First-principles data

1. Gd<sub>2</sub>Au<sub>2</sub>Sn (space group P4/mbm), (100) slab, terminated by Sn over Au: r²SCAN E<sub>vac</sub> − E<sub>F</sub> 4.48 eV
2. TaRu3 (space group R-3m), (0001) surface, 15.4 Å film: r²SCAN E<sub>vac</sub> − E<sub>F</sub> 4.59 eV
3. Ni<sub>8</sub>Si<sub>2</sub>P (space group C2/m), (40-1) slab, no spin: r²SCAN E<sub>vac</sub> − E<sub>F</sub> 4.48 eV
4. La<sub>5</sub>NiTe<sub>2</sub> (space group Pbam), (010) slab, 6.3 Å film: HSEsol E<sub>vac</sub> − E<sub>F</sub> 2.89 eV
5. Mn<sub>5</sub>Co<sub>6</sub>Al (space group Cmmm), (110) slab: r²SCAN E<sub>vac</sub> − E<sub>F</sub> 4.17 eV
6. Mn5Ge (space group Cmmm), (010) surface, ending in 2 Mn over 2 Mn and Mn: r²SCAN E<sub>vac</sub> − E<sub>F</sub> 4.01 eV
7. LiMn<sub>2</sub>Ni<sub>9</sub> (space group P4/mmm), (113) slab: r²SCAN E<sub>vac</sub> − E<sub>F</sub> 4.44 eV
8. La<sub>2</sub>Pt<sub>3</sub>NiIn<sub>2</sub> (space group P3m1), (11-20) slab, 11.4 Å film: r²SCAN E<sub>vac</sub> − E<sub>F</sub> 3.41 eV
9. VMo<sub>8</sub> (space group I4/mmm), (110) slab, 13.2 Å film: GGA-PBEsol E<sub>vac</sub> − E<sub>F</sub> 4.63 eV
10. Sc<sub>2</sub>PdSi<sub>2</sub> (space group P4/mbm), (100) slab, 6.3 Å film: DFT-LDA E<sub>vac</sub> − E<sub>F</sub> 3.89 eV
11. Zr<sub>2</sub>Co<sub>3</sub>Ir (space group R-3m), (10-11) slab, terminated by Co<sub>2</sub>Ir over Zr: r²SCAN E<sub>vac</sub> − E<sub>F</sub> 4.76 eV
12. Nb<sub>5</sub>MoSn<sub>2</sub> (space group P-4m2), (101) slab, terminated by 2 Nb over 2 Nb and NbMo: r²SCAN E<sub>vac</sub> − E<sub>F</sub> 3.68 eV